Simulation summary

Formula & Symmetry & Method & Result \\
\hline
intermetallic TiMoZn$_{4}$ & F$\bar{4}$3m & r2SCAN meta-GGA & elastic constant C$_{11}$ 278 GPa; elastic constant C$_{12}$ 89.6 GPa; elastic constant C$_{44}$ 86.9 GPa \\
C$_{3}$H$_{8}$Cl$_{5}$N$_{2}$NaO$_{2}$Os & P$\bar{1}$ & r2SCAN+rVV10 & elastic constant C$_{44}$ 7.2 GPa; elastic constant C$_{55}$ 8.7 GPa; elastic constant C$_{66}$ 4.7 GPa; elastic constant C$_{14}$ -2.0 GPa; elastic constant C$_{15}$ 2.8 GPa; elastic constant C$_{16}$ -1.0 GPa \\
scandium palladium gallium silicide Sc$_{2}$Pd$_{4}$GaSi & Amm2 & r2SCAN meta-GGA & elastic constant C$_{11}$ 280 GPa; elastic constant C$_{12}$ 113 GPa; elastic constant C$_{13}$ 78.4 GPa; elastic constant C$_{22}$ 164 GPa; elastic constant C$_{23}$ 134 GPa; elastic constant C$_{33}$ 203 GPa \\
YNiZn2 & Cmcm & r2SCAN meta-GGA & elastic constant C$_{11}$ 107 GPa; elastic constant C$_{12}$ 75.4 GPa; elastic constant C$_{13}$ 70.3 GPa; elastic constant C$_{22}$ 137 GPa; elastic constant C$_{23}$ 84.0 GPa; elastic constant C$_{33}$ 137 GPa \\
intermetallic Ca$_{2}$Rh$_{2}$Sn$_{3}$ & C2/m & r2SCAN meta-GGA & elastic constant C$_{11}$ 109 GPa; elastic constant C$_{12}$ 49.4 GPa; elastic constant C$_{13}$ 45.3 GPa; elastic constant C$_{22}$ 155 GPa; elastic constant C$_{23}$ 73.6 GPa; elastic constant C$_{33}$ 142 GPa \\
Nd$_{2}$(C$_{2}$O$_{4}$)(HPO$_{3}$)$_{2}$·4H$_{2}$O & P$\bar{1}$ & r2SCAN meta-GGA & elastic constant C$_{44}$ 15.3 GPa; elastic constant C$_{55}$ 14.0 GPa; elastic constant C$_{66}$ 21.9 GPa; elastic constant C$_{14}$ -0.8 GPa; elastic constant C$_{15}$ 6.6 GPa; elastic constant C$_{16}$ -8.2 GPa \\
strontium zinc tungstate & P2$_{1}$/c & r2SCAN meta-GGA & elastic constant C$_{46}$ -1.6 GPa \\
Sc$_{2}$Fe$_{2}$Ge$_{2}$C & C2/m & r2SCAN meta-GGA & elastic constant C$_{11}$ 225 GPa; elastic constant C$_{12}$ 96.5 GPa; elastic constant C$_{13}$ 49.5 GPa; elastic constant C$_{22}$ 175 GPa; elastic constant C$_{23}$ 106 GPa; elastic constant C$_{33}$ 200 GPa \\
calcium ruthenium silicide CaRu$_{2}$Si$_{2}$ & I4/mmm & r2SCAN meta-GGA & elastic constant C$_{11}$ 252 GPa; elastic constant C$_{12}$ 97.6 GPa; elastic constant C$_{13}$ 75.4 GPa; elastic constant C$_{33}$ 162 GPa; elastic constant C$_{44}$ 65.5 GPa; elastic constant C$_{66}$ 111 GPa \\
intermetallic Sr$_{8}$Pd$_{2}$Pt & C2/m & r2SCAN meta-GGA & elastic constant C$_{44}$ 9.2 GPa; elastic constant C$_{55}$ 15.4 GPa; elastic constant C$_{66}$ 15.3 GPa; elastic constant C$_{15}$ -3.7 GPa; elastic constant C$_{25}$ 1.2 GPa; elastic constant C$_{35}$ 1.6 GPa \\
ZrOTe & P4/nmm & r2SCAN+rVV10 & elastic constant C$_{11}$ 217 GPa; elastic constant C$_{12}$ 63.1 GPa; elastic constant C$_{13}$ 13.8 GPa; elastic constant C$_{33}$ 44.7 GPa; elastic constant C$_{44}$ 18.7 GPa; elastic constant C$_{66}$ 63.2 GPa \\
CdBeTe2 & Cm & r2SCAN+rVV10 & elastic constant C$_{11}$ 90.8 GPa; elastic constant C$_{12}$ 24.7 GPa; elastic constant C$_{13}$ 35.1 GPa; elastic constant C$_{22}$ 81.3 GPa; elastic constant C$_{23}$ 37.2 GPa; elastic constant C$_{33}$ 87.8 GPa \\
NbV4Ir5 & P4/mmm & r2SCAN meta-GGA & elastic constant C$_{11}$ 519 GPa; elastic constant C$_{12}$ 96.4 GPa; elastic constant C$_{13}$ 199 GPa; elastic constant C$_{33}$ 449 GPa; elastic constant C$_{44}$ 151 GPa; elastic constant C$_{66}$ 70.7 GPa \\
ScNbO4 & Pnc2 & r2SCAN meta-GGA & elastic constant C$_{11}$ 294 GPa; elastic constant C$_{12}$ 151 GPa; elastic constant C$_{13}$ 83.6 GPa; elastic constant C$_{22}$ 273 GPa; elastic constant C$_{23}$ 140 GPa; elastic constant C$_{33}$ 224 GPa \\
C$_{8}$H$_{16}$Au$_{2}$N$_{8}$Pt & P$\bar{1}$ & r2SCAN+rVV10 & elastic constant C$_{11}$ 35.7 GPa; elastic constant C$_{12}$ 12.2 GPa; elastic constant C$_{13}$ 9.3 GPa; elastic constant C$_{22}$ 42.4 GPa; elastic constant C$_{23}$ 8.8 GPa; elastic constant C$_{33}$ 27.2 GPa \\
AuSbTe$_{4}$ & C2/m & r2SCAN+rVV10 & elastic constant C$_{44}$ 12.8 GPa; elastic constant C$_{55}$ 9.5 GPa; elastic constant C$_{66}$ 15.1 GPa; elastic constant C$_{15}$ 3.0 GPa; elastic constant C$_{25}$ -1.1 GPa; elastic constant C$_{35}$ 1.6 GPa \\
Ni$_{2}$AsTe$_{2}$ & P6$_{3}$/mmc & r2SCAN+rVV10 & elastic constant C$_{11}$ 114 GPa; elastic constant C$_{12}$ 72.4 GPa; elastic constant C$_{13}$ 35.2 GPa; elastic constant C$_{33}$ 26.4 GPa; elastic constant C$_{44}$ 13.3 GPa \\
K4IrO4 & C2/m & r2SCAN meta-GGA & elastic constant C$_{44}$ 19.0 GPa; elastic constant C$_{55}$ 19.9 GPa; elastic constant C$_{66}$ 8.9 GPa; elastic constant C$_{15}$ 8.7 GPa; elastic constant C$_{25}$ 5.6 GPa; elastic constant C$_{35}$ 14.7 GPa \\
BaGe$_{2}$P$_{2}$ & P4$_{2}$mc & r2SCAN meta-GGA & elastic constant C$_{11}$ 113 GPa; elastic constant C$_{12}$ 17.6 GPa; elastic constant C$_{13}$ 30.7 GPa; elastic constant C$_{33}$ 101 GPa; elastic constant C$_{44}$ 34.8 GPa; elastic constant C$_{66}$ 24.9 GPa \\
FeNF$_{2}$ & C2/m & r2SCAN+U+rVV10 & elastic constant C$_{11}$ 12.2 GPa; elastic constant C$_{12}$ 6.2 GPa; elastic constant C$_{13}$ 5.1 GPa; elastic constant C$_{22}$ 74.5 GPa; elastic constant C$_{23}$ 27.2 GPa; elastic constant C$_{33}$ 73.2 GPa \\
intermetallic Rh$_{6}$Pt & C2/m & r2SCAN meta-GGA & elastic constant C$_{44}$ 184 GPa; elastic constant C$_{55}$ 140 GPa; elastic constant C$_{66}$ 184 GPa; elastic constant C$_{15}$ -31.3 GPa; elastic constant C$_{25}$ -0.4 GPa; elastic constant C$_{35}$ 31.7 GPa \\
intermetallic TiNiAg & I4mm & r2SCAN meta-GGA & elastic constant C$_{11}$ 203 GPa; elastic constant C$_{12}$ 155 GPa; elastic constant C$_{13}$ 110 GPa; elastic constant C$_{33}$ 204 GPa; elastic constant C$_{44}$ 74.9 GPa; elastic constant C$_{66}$ 107 GPa \\
Ag2Hf3OF12 & R-3m & r2SCAN meta-GGA & elastic constant C$_{11}$ 200 GPa; elastic constant C$_{12}$ 88.7 GPa; elastic constant C$_{13}$ 45.1 GPa; elastic constant C$_{33}$ 88.6 GPa; elastic constant C$_{44}$ 26.5 GPa; elastic constant C$_{14}$ -2.9 GPa \\
intermetallic Fe$_{2}$Pd$_{6}$Au & C2/m & r2SCAN meta-GGA & elastic constant C$_{11}$ 252 GPa; elastic constant C$_{12}$ 162 GPa; elastic constant C$_{13}$ 123 GPa; elastic constant C$_{22}$ 214 GPa; elastic constant C$_{23}$ 162 GPa; elastic constant C$_{33}$ 249 GPa \\
intermetallic La$_{4}$Ir$_{3}$Cu & Pmm2 & r2SCAN meta-GGA & elastic constant C$_{44}$ 34.3 GPa; elastic constant C$_{55}$ 15.5 GPa; elastic constant C$_{66}$ 22.6 GPa \\
iridium(VI) oxide & R$\bar{3}$c & r2SCAN meta-GGA & elastic constant C$_{11}$ 267 GPa; elastic constant C$_{12}$ 16.3 GPa; elastic constant C$_{13}$ 94.7 GPa; elastic constant C$_{33}$ 243 GPa; elastic constant C$_{44}$ 132 GPa; elastic constant C$_{14}$ -62.0 GPa \\
intermetallic CoIr$_{3}$Ga$_{4}$ & I4/mmm & r2SCAN meta-GGA & elastic constant C$_{11}$ 313 GPa; elastic constant C$_{12}$ 161 GPa; elastic constant C$_{13}$ 198 GPa; elastic constant C$_{33}$ 258 GPa; elastic constant C$_{44}$ 84.7 GPa; elastic constant C$_{66}$ 88.3 GPa \\
intermetallic Pd$_{8}$PtAl$_{2}$ & C2/m & r2SCAN meta-GGA & elastic constant C$_{44}$ 70.6 GPa; elastic constant C$_{55}$ 28.4 GPa; elastic constant C$_{66}$ 82.2 GPa; elastic constant C$_{15}$ -17.9 GPa; elastic constant C$_{25}$ 14.4 GPa; elastic constant C$_{35}$ 12.7 GPa \\
intermetallic Mg$_{2}$Zn$_{2}$In$_{3}$ & Cmmm & r2SCAN meta-GGA & elastic constant C$_{11}$ 87.0 GPa; elastic constant C$_{12}$ 39.9 GPa; elastic constant C$_{13}$ 34.6 GPa; elastic constant C$_{22}$ 86.4 GPa; elastic constant C$_{23}$ 53.5 GPa; elastic constant C$_{33}$ 46.5 GPa \\
calcium gold arsenide CaAuAs & P6$_{3}$/mmc & r2SCAN meta-GGA & elastic constant C$_{11}$ 157 GPa; elastic constant C$_{12}$ 90.2 GPa; elastic constant C$_{13}$ 26.1 GPa; elastic constant C$_{33}$ 83.9 GPa; elastic constant C$_{44}$ 24.2 GPa \\
Sc$_{4}$AsPSe$_{2}$ & P2/m & r2SCAN meta-GGA & elastic constant C$_{44}$ 72.9 GPa; elastic constant C$_{55}$ 71.9 GPa; elastic constant C$_{66}$ 61.7 GPa; elastic constant C$_{15}$ -17.6 GPa; elastic constant C$_{25}$ 17.8 GPa; elastic constant C$_{35}$ 0.0 GPa \\
hafnium titanium boride HfTiB$_{3}$ & Cmcm & r2SCAN meta-GGA & elastic constant C$_{44}$ 237 GPa; elastic constant C$_{55}$ 261 GPa; elastic constant C$_{66}$ 226 GPa \\